Simulation summary

r²SCAN gives AgAlGeS4 (I-4) a unit cell volume (Z = 2) of 310.5 Å³.

r²SCAN predicts that Sc2InAlN4 (R-3m) has a unit cell volume (hexagonal axes) of 263.4 Å³ and a number of atoms in the cell of 24.

PET-MAD-S 1.6 (machine-learned potential) gives Sr6Hg4Sn3Ge (C2) a unit-cell volume of 893.9 Å³ and a number of formula units Z of 2.

HISS gives RhSn2 (I4/mcm) a unit cell volume (12 atoms) of 229.4 Å³.

r2SCAN+rVV10 gives ScCo2P (Fm-3m) a volume of the unit cell of 192.8 Å³ and a number of formula units Z of 4.

SevenNet-l3i5 (machine-learned potential) gives TaNbCP (P-6m2) a volume of the unit cell of 67.46 Å³ and a number of formula units Z of 1.

PET-MAD-S 1.6 (machine-learned potential) gives PdMg (P4/mmm) (remark: doubtful: it relaxed to a cell whose proportions differ from the given one's by over 8%) a cell volume V (Z = 1) of 31.38 Å³.

MACE-MPA-0 (machine-learned potential) predicts that HfPdPb (F-43m) has a cell volume V of 269.0 Å³ and a number of formula units Z of 4.